Computed values

- Sc3TaB6 (Amm2, No. 38): r2SCAN density 5.83 g/cm³, energy above competing phases 67 meV/atom, cohesive energy 6.51 eV/atom, states at Fermi level 0.29 per eV per atom